Calculations on monoclinic Ba2Mg3F10 in C2/m with r²SCAN+rVV10 yield a unit-cell volume of 779.4 Å³ and a number of formula units Z of 4. With GAM, we obtain for orthorhombic ordered MgZn0.5Cd1.5Hf in Fmmm a unit-cell volume of 669.1 Å³ and a number of atoms in the cell of 32. With r2SCAN meta-GGA, we obtain for trigonal K2IrF6 in P-3m1 a unit-cell volume (9 atoms) of 132.0 Å³. With PET-OMat-S (machine-learned potential), we obtain for tetragonal Mn5NiCo4 in P4/mmm a unit-cell volume (Z = 1) of 117.8 Å³ and a volume per atom of 11.78 Å³. Calculations on NbCuNi in Pma2 with r2SCAN meta-GGA yield a unit-cell volume (12 atoms) of 157.6 Å³. Calculations on InAlTe3 in R3c with r2SCAN meta-GGA yield a unit-cell volume (hexagonal axes, Z = 6) of 891.3 Å³. Calculations on CaMgCu in I4mm with r2SCAN meta-GGA yield a unit-cell volume (Z = 2) of 133.5 Å³. With r2SCAN meta-GGA, we obtain for monoclinic ordered Na0.5Li0.5CsS in C2/m a unit-cell volume (12 atoms) of 409.0 Å³ and a volume per atom of 34.09 Å³. Calculations on Na2O in Fm-3m with GGA-PBE yield a unit-cell volume (Z = 4) of 174.7 Å³. Calculations on hexagonal NaBC in P63/mmc with r2SCAN meta-GGA yield a unit-cell volume (Z = 2) of 56.70 Å³ and a volume per atom of 9.450 Å³. With r²SCAN+U, we obtain for Ba3Fe2RuO9 in P63mc a unit-cell volume of 402.3 Å³ and a number of formula units Z of 2. With PBE+D3(BJ), we obtain for rhombohedral Al2TeSe in R3m a unit-cell volume (hexagonal axes) of 328.6 Å³, a number of formula units Z of 3 and a volume per atom of 27.38 Å³. Calculations on tetragonal MnSi2 in P4/mmm with r2SCAN meta-GGA yield a unit-cell volume of 38.40 Å³ and a number of atoms in the cell of 3. With GGA-PBEsol, we obtain for cubic ordered Ba0.5Sr0.5TiO3 in Fm-3m a unit-cell volume of 490.2 Å³ and a number of atoms in the cell of 40. With HSE06 hybrid DFT, we obtain for orthorhombic KCaBr3 in Cmcm a unit-cell volume (20 atoms) of 663.7 Å³. Calculations on tetragonal ordered Mg0.5Cd0.5SnP2 in I-4 with r²SCAN+rVV10 yield a unit-cell volume (16 atoms) of 399.4 Å³.